Computed values

| Crystal | Symmetry | Theory | Remark | Formation energy per atom [eV/atom] |
|---|---|---|---|---|
| Pd2PtSn4 | C2/m | r²SCAN+SOC | doubtful: it includes the strain energy of another functional's geometry | -0.46 |